Computed values

Calculations on Cd3InRh2 in Fmmm with DFT-HSE06 yield a polycrystalline longitudinal sound velocity of 4.332 km/s, an aggregate shear-wave velocity VS of 2.365 km/s and a ΘD (elastic) of 285.2 K.